When ScMgPd₆ (P4/mmm) is calculated with DFT-r2SCAN, the formation energy relative to the convex hull is 5 meV/atom, the atomization energy per atom is 4.46 eV atom⁻¹, the D(E_F) is 0.83 per eV per atom, the unrenormalized Sommerfeld coefficient γ_0 is 15.76 mJ/(mol K²) and the mass density is 9.51 g/cc.
We ran DFT-r2SCAN on YGa2Sn2 (Cmcm) and found that its formation energy relative to the convex hull is 159 meV/atom, its atomization energy per atom is 3.57 eV atom⁻¹, its D(E_F) is 0.39 per eV per atom, its unrenormalized Sommerfeld coefficient γ_0 is 4.60 mJ/(mol K²), its mass density is 6.87 g/cc and its DFT+SOC formation energy is -0.304 eV atom⁻¹.
When CaLaPdSi3 (Fmmm) is calculated with DFT-r2SCAN, the formation energy relative to the convex hull is 0.0 meV/atom, the atomization energy per atom is 4.90 eV atom⁻¹, the D(E_F) is 0.19 per eV per atom, the unrenormalized Sommerfeld coefficient γ_0 is 2.64 mJ/(mol K²) and the mass density is 4.77 g/cc.
When La₃Se₂S (I4/mmm) is calculated with r2SCAN+rVV10, the formation energy relative to the convex hull is 12 meV/atom, the atomization energy per atom is 5.86 eV atom⁻¹, the D(E_F) is 0.61 per eV per atom, the unrenormalized Sommerfeld coefficient γ_0 is 8.58 mJ/(mol K²) and the mass density is 6.18 g/cc.
When Nb₂Ru₃Al (Cmmm) is calculated with DFT-r2SCAN, the formation energy relative to the convex hull is 86 meV/atom, the atomization energy per atom is 6.41 eV atom⁻¹, the D(E_F) is 0.51 per eV per atom, the unrenormalized Sommerfeld coefficient γ_0 is 7.14 mJ/(mol K²) and the mass density is 9.55 g/cc.
We ran r2SCAN+rVV10 on Ba₂PdSe (Cmcm) and found that its formation energy relative to the convex hull is 54 meV/atom, its atomization energy per atom is 4.33 eV atom⁻¹, its D(E_F) is 0.10 per eV per atom, its unrenormalized Sommerfeld coefficient γ_0 is 0.92 mJ/(mol K²) and its mass density is 5.70 g/cc.
We ran DFT-r2SCAN on TiPt₂Zn₂ (Cmmm) and found that its formation energy relative to the convex hull is 95 meV/atom, its atomization energy per atom is 4.46 eV atom⁻¹, its D(E_F) is 0.39 per eV per atom, its unrenormalized Sommerfeld coefficient γ_0 is 4.65 mJ/(mol K²), its mass density is 12.94 g/cc and its DFT+SOC formation energy is -0.645 eV atom⁻¹.
When LaMg₅Ge₂ (Immm) is calculated with DFT-r2SCAN, the formation energy relative to the convex hull is 60 meV/atom, the atomization energy per atom is 2.89 eV atom⁻¹, the D(E_F) is 0.33 per eV per atom, the unrenormalized Sommerfeld coefficient γ_0 is 6.32 mJ/(mol K²) and the mass density is 3.71 g/cc.
We ran r2SCAN+rVV10 on Sr₄La₂Bi₃O₂ (I4/mmm) and found that its formation energy relative to the convex hull is 67 meV/atom, its atomization energy per atom is 4.55 eV atom⁻¹, its D(E_F) is 0.38 per eV per atom, its unrenormalized Sommerfeld coefficient γ_0 is 9.9 mJ/(mol K²), its mass density is 6.48 g/cc and its DFT+SOC formation energy is -1.846 eV atom⁻¹.
We ran DFT-r2SCAN on B-phase vanadium(IV) oxide (VO2) and found that its formation energy relative to the convex hull is 0.0 meV/atom, its atomization energy per atom is 6.09 eV atom⁻¹, its D(E_F) is 0.30 per eV per atom, its unrenormalized Sommerfeld coefficient γ_0 is 2.10 mJ/(mol K²) and its mass density is 4.07 g/cc. Experiment gives it a density of 4.05 g/cm³ (VO2(B)). Experiment gives VO2 (P21/c) a cohesive energy of 5.96 eV per atom (heats of formation).
We ran DFT-r2SCAN on LaYIr4 (F-43m) and found that its formation energy relative to the convex hull is 28 meV/atom, its atomization energy per atom is 6.89 eV atom⁻¹, its D(E_F) is 0.40 per eV per atom, its unrenormalized Sommerfeld coefficient γ_0 is 5.70 mJ/(mol K²), its mass density is 14.93 g/cc and its DFT+SOC formation energy is -0.800 eV atom⁻¹.
When V₂WPt₈ (C2/m) is calculated with DFT-r2SCAN, the formation energy relative to the convex hull is 42 meV/atom, the atomization energy per atom is 6.14 eV atom⁻¹, the D(E_F) is 0.68 per eV per atom, the unrenormalized Sommerfeld coefficient γ_0 is 17.6 mJ/(mol K²), the mass density is 18.67 g/cc and the DFT+SOC formation energy is -0.416 eV atom⁻¹.
We ran DFT-r2SCAN on TiZn₇ (R3̄m) and found that its formation energy relative to the convex hull is 71 meV/atom, its atomization energy per atom is 1.93 eV atom⁻¹, its D(E_F) is 0.39 per eV per atom, its unrenormalized Sommerfeld coefficient γ_0 is 7.36 mJ/(mol K²) and its mass density is 7.23 g/cc.
When Sc2RuGe (P4/mmm) is calculated with DFT-r2SCAN, the formation energy relative to the convex hull is 110 meV/atom, the atomization energy per atom is 5.25 eV atom⁻¹, the D(E_F) is 0.42 per eV per atom, the unrenormalized Sommerfeld coefficient γ_0 is 3.92 mJ/(mol K²) and the mass density is 6.35 g/cc.
When Ti₄SnPN₂ (P6̄m2) is calculated with DFT-r2SCAN, the formation energy relative to the convex hull is 86 meV/atom, the atomization energy per atom is 5.74 eV atom⁻¹, the D(E_F) is 0.53 per eV per atom, the unrenormalized Sommerfeld coefficient γ_0 is 9.92 mJ/(mol K²), the mass density is 5.78 g/cc and the DFT+SOC formation energy is -1.367 eV atom⁻¹.
When Ba2Zn15In2 (R-3m) is calculated with DFT-r2SCAN, the formation energy relative to the convex hull is 116 meV/atom, the atomization energy per atom is 1.79 eV atom⁻¹, the D(E_F) is 0.20 per eV per atom, the unrenormalized Sommerfeld coefficient γ_0 is 8.7 mJ/(mol K²) and the mass density is 7.07 g/cc.